First-principles data

r²SCAN+U gives trigonal Ni11O12 (space group P3112) a net moment of 4.00 μB/formula unit.

DFT-r2SCAN predicts that orthorhombic CoVNb2O8 (space group Cmm2) has a net magnetic moment of 0.00 μB/formula unit.

r²SCAN+rVV10 predicts that cubic NbRhSb (space group F-43m) has a net magnetic moment of 0.98 μB per formula unit.

DFT-r2SCAN predicts that monoclinic Na5SiP3 (space group P21/c) has a magnetic moment per formula unit of 0.00 μB.

DFT (LDA) gives orthorhombic PtCo3B2 (space group Fmm2) (remark: another spin order may be lower) a magnetic moment of 2.56 μB per formula unit.

r²SCAN+D4 gives orthorhombic HfNF (space group Pmmn) a magnetic moment of 0.00 μB/formula unit.

LDA+U predicts that tetragonal CsRbVF2Br4 (space group I-4m2) (remark: another spin order may be lower) has a total magnetic moment of 1.00 μB per formula unit.

PBE+U gives Rb2GdAgI6 (space group Fm-3m) (remark: another spin order may be lower) a magnetic moment per formula unit of 7.0 μB.

DFT-r2SCAN predicts that cubic ZrTc2 (space group Fd-3m) has a magnetic moment per formula unit of 0.00 μB.

DFT-r2SCAN predicts that tetragonal AcPaO4 (space group I41/amd) has a magnetic moment of 0.00 μB per formula unit.

r²SCAN+rVV10 gives trigonal NaPaKr2Cl6 (space group P312) a net magnetic moment of 0.00 μB/formula unit.

r²SCAN+rVV10 predicts that rhombohedral LaCo4Si3P9 (space group R3) has a magnetic moment of 0.00 μB/formula unit.

DFT-r2SCAN predicts that monoclinic NiZr2S4 (space group Pm) has a net magnetic moment of 0.00 μB/formula unit.

revTPSS predicts that rhombohedral Sc4Mo3 (space group R-3) has a total magnetic moment of 0.00 μB/formula unit.

r²SCAN+rVV10 gives orthorhombic RbNa2AuSi4 (space group Pmmn) a net magnetic moment of 0.00 μB/formula unit.

DFT-r2SCAN predicts that trigonal FeS (space group P321) has a magnetic moment of 0.00 μB/formula unit.